Calculated properties

Compound  Space group  Method  Unit cell volume [Å³]  Number of formula units Z
TaCr2InB4  Pmmm  N12  81.44  1